Computed values

At the r2SCAN meta-GGA level, orthorhombic La3Cu3In (space group Cmcm) shows a mean Bader atomic volume of lanthanum of 25.4 Å3, a mean Bader atomic volume of copper of 21.3 Å3 and a mean Bader atomic volume of indium of 29.1 Å3.

At the r2SCAN+rVV10 level, monoclinic C13H14O2 (space group P21) shows a m_e* (DOS) of 11 m0, a N_c at 300 K of 9.7e+20 cm⁻³, an energy offset of the second conduction band from the first of 0.00 eV, a hole mass of 3.8 m0, a density-of-states mass m_d* for holes of 6.7 m0 and an effective density of states at the valence band edge at 300 K of 4.4e+20 cm⁻³.

According to r2SCAN meta-GGA, orthorhombic Ca2ZnMoN4 (space group Pmn21) has a spontaneous electric polarisation (P_s) of 97.3 μC/cm2, an upper bound on the polarization switching barrier of 178 meV/atom, a potential-well depth of the polar phase (upper limit) of 178 meV/atom, an upper bound on the ideal switching field of 37.5 MV/cm and an excess energy of the non-polar reference phase over the polar crystal of 178 meV/atom.

At the r2SCAN+rVV10 with HSE06 band edges level, Va_Si in tetragonal Ag2ZnSiTe4 (space group I-4) (remark: further charges may be stable) shows a charge-state transition level (−2/−3) referenced to the VBM of 1.19 eV and a charge-state transition level (−2/−3) under the CBM of 0.37 eV.

At the r2SCAN meta-GGA level, cubic ordered Hf0.5Ti0.5Nb (space group F-43m) shows a volumetric mass density of 9.03 g/cm³, a formation energy ΔE_cp relative to the most competing phases of 77 meV/atom, an atomization energy per atom of 5.91 eV per atom and a DOS at the Fermi level of 1.19 per eV per atom.

According to r2SCAN meta-GGA, theta-copper dialuminide has an E_form of -0.16 eV per atom. Experiment gives it a formation enthalpy of -9.75 kcal/mol, or -0.141 eV/atom (298 K).

According to r2SCAN+rVV10, tin germanium tungsten oxide glass (Sn0.51Ge0.29W0.2O2.2) (remark: a learned potential made the glass) has a harmonic lattice specific heat C_V at 100 K of 0.163 J/(g K), a harmonic lattice specific heat C_V at 150 K of 0.239 J/(g K), a harmonic lattice specific heat C_V at 200 K of 0.298 J/(g K), a harmonic lattice specific heat C_V at 250 K of 0.343 J/(g K), a harmonic lattice specific heat C_V at 300 K of 0.378 J/(g K) and a harmonic lattice specific heat C_V at 400 K of 0.425 J/(g K).

At the r2SCAN+rVV10 level, orthorhombic AuTe2Cl (space group Cmcm) shows an E_form of -0.35 eV per atom.

At the r2SCAN meta-GGA level, orthorhombic BaBe2Si2O7 (space group Pmn21) shows an rms vibrational amplitude of barium along a single axis at T = 298 K of 0.092 angstrom, an rms vibrational amplitude of beryllium along a single axis at T = 298 K of 0.074 angstrom, an rms vibrational amplitude of silicon along a single axis at T = 298 K of 0.061 angstrom and an rms vibrational amplitude of oxygen along a single axis at T = 298 K of 0.079 angstrom.

At the r2SCAN+rVV10 level, monoclinic BiCrSe3 (space group P21/m) shows an energy separation between the spin-up and spin-down valence band maxima of 0.00 eV and a CBM offset between the two spin channels of 0.88 eV.

At the r2SCAN+U level, monoclinic Cs2Ca2NpO6 (space group C2/m) shows a net spin moment of 0.09 μB/atom.

At the rigid-ion Morse (force field) level, monoclinic TiGeO4 (space group C2/m) shows a mean atomic volume of 10.8 Å^3/atom.